[r²SCAN+D3(BJ)+SOC] Sc2GeSe (R-3m), +1.12% shear strain between [0001] and [1-100]: calculated electronic band gap = 0.0 eV
[PBEsol] RuGa (P4/mmm), under -1.5% of biaxial strain in the (001) plane: mean density of states in a window of roughly ±0.4 eV centred on EF = 0.813 states/eV per atom
[r²SCAN+rVV10] SiTe2(0001)/Nb3Te(111) interface: separation work = 2.67 J m⁻², minimum interfacial distance = 2.81 angstrom, contact potential difference V_CPD = 1.19 eV
[r2SCAN] barium zirconium borate (R-3): electron band mass = 1.50 m_0
[r²SCAN with spin–orbit coupling] ScZrFeCo (P4mm): local orbital moment on Zr for spin quantisation along the c axis = -0.003 μ_B, local orbital moment on Co for spin quantisation along the c axis = 0.043 μ_B, Zr orbital moment for magnetization along the a axis = -0.002 μ_B, Co orbital moment for magnetization along the a axis = 0.043 μ_B
[r²SCAN+U] Ba4SrMn2O9 (P321): heat of formation = -2.7 eV per atom
[r2SCAN] Li2Mg3NpS6 (C2/m): Np-site μ_spin magnitude (incl. SOC) = 2.77 μ_B
[r2SCAN] WCoBe (Imma), (112) surface: E_surf = 3.3 J m⁻²
[HSE06] amorphous SrTiO3, interstitial C, mean over sites (remark: this method missed its lab check; a learned potential made the glass): vertical defect level above Ev, charge state +1 to +2 = 1.83 eV, EC − Et, vertical transition +1 → +2 = 2.95 eV, vertical defect level above Ev, charge state 0 to +1 = 2.04 eV, EC − Et, vertical transition 0 → +1 = 2.77 eV, vertical defect level above Ev, charge state -1 to 0 = 2.20 eV, EC − Et, vertical transition -1 → 0 = 2.60 eV
[r2SCAN] IrAgCu6 (P4/mmm), Cd incorporated on the Ag sublattice, 1 in 4: a = 3.711 angstrom, length of lattice vector c = 7.352 angstrom, average distance from the dopant site to its 12 nearest neighbors = 2.654 angstrom, relative change in volume per atom = 0.537 %
[r²SCAN+D3(BJ)] C5H10N2Te2 (C2/c), at 6 GPa: hole effective mass (harmonic mean over directions) = 0.713 m_0
[HSE06] CsMnTc2O8 (C2/m): calculated band gap in one spin channel = 2.43 eV
[r2SCAN] copper(II) molybdate (P-1), at 600 K: intragranular κ_lat along the a axis (grain size 100 nm) = 1.7 W/mK, lattice thermal conductivity κL of an individual 100 nm crystallite along the b axis = 2.8 W/mK, c-axis κph within one 100 nm crystallite = 2.2 W/mK
[r2SCAN] Y3Co4 (C2/m): K0 = 72 GPa
[r2SCAN] LaZnSi (P-6m2): V/N = 23 Å^3/atom
[r²SCANh] ZnInGaSe4 (I-4): electronic part of the relative permittivity (εel) = 6.28, lowest Γ-point optical vibrational wavenumber = 74 cm-1, wavenumber of the highest vibrational mode at the Brillouin zone center with TO–LO splitting = 269 cm-1
[r²SCAN+U] vanadium disulfate (P1): energy above the convex hull = 18 meV/atom, density ρ = 2.82 g/cc
[r2SCAN] Y4InSi3 (Pmm2): N(EF) = 0.53 per eV per atom
[PBEsol] Pb2CaS3 (P-3m1): lowest ω_opt(Γ) (< 0 if imaginary) = 47.57 cm-1
[r2SCAN] La3FeBi (R3m): mean density of states in a window of roughly ±0.4 eV centred on EF = 0.721 states/eV per atom
[MACE-MPA-0 (machine-learned potential)] CaLaNi4Ge4 (P4/mmm) (remark: without LO-TO splitting): top zone-centre optical mode = 222 cm-1
[r2SCAN] Sr2Au3ZnGe4 (P-4m2): reflectance at 450 nm = 47 %, reflectance at 550 nm = 44 %, reflectance at 633 nm = 47 %, reflectance at 650 nm = 48 %
[r2SCAN] Ca5Ag4Au (P4/mmm): K0 = 43 GPa
[r²SCAN+rVV10] Cs2LiEuI6 (Fm-3m): V/N = 43 Å^3/atom
[r²SCAN+rVV10] germanium(II) oxide (P2_1/c): heat of formation = -1.3 eV per atom [experiment: GeO (phase not stated): formation enthalpy -62.6 kcal/mol (298.15 K, brown form)]
[PET-MAD-S 1.6 (machine-learned potential)] Zr2TiTe6 (C2/m), 2D sheet, 1 layer (remark: doubtful: it includes the strain energy of another functional's geometry): heat of formation = -1.0 eV per atom
[HSE06] Ba4Zr3O10 (I4/mmm), (001) facet, top layer O, then Ba, from the bulk band edges: surface ionization energy = 4.7 eV
[HSE06] SrReO3 (Cmc2_1): calculated direct band gap = 2.50 eV
[r2SCAN] NaZn2(HPO4)(PO4) (P-1): bulk/shear modulus ratio = 2.11, longitudinal wave speed cL = 4.82 km/s, shear sound velocity = 2.60 km/s, average sound speed v_avg = 2.90 km/s, characteristic Debye temperature Θ = 369 K, amorphous limit of the lattice thermal conductivity = 1.0 W/mK
[HSE06] MgIn2P2 (P6_3/mmc): calculated band-gap energy (incl. SOC) = 0.00 eV
[r²SCAN+rVV10] C22H24O4S2 (P-1): average Bader volume per C atom = 9.7 Å^3, average Bader volume per H atom = 6.4 Å^3, average Bader volume per O atom = 16.9 Å^3, average Bader volume per S atom = 25.0 Å^3
[r2SCAN] Pd12In3Al (P4/mmm): Pd 4d projected DOS at the Fermi level (states/eV per Pd atom) = 0.71, In 5s projected DOS at the Fermi level (states/eV per In atom) = 0.18, In 5p projected DOS at the Fermi level (states/eV per In atom) = 0.16, Al 3p projected DOS at the Fermi level (states/eV per Al atom) = 0.13